{"compound": "C8H6F3N5O2", "space_group": "P-1", "method": "r2SCAN+rVV10", "energy of formation [eV per atom]": -0.43}
{"compound": "Hf2Ir2Co2InPb", "space_group": "P-4m2", "method": "MS0", "energy of formation [eV per atom]": -0.52}
{"compound": "W5Ni6Pd7", "space_group": "Pmmm", "method": "DFT (r2SCAN)", "energy of formation [eV per atom]": -0.03}
{"compound": "C4H6ClN3O5", "space_group": "Pca21", "method": "r2SCAN+rVV10", "energy of formation [eV per atom]": -0.32}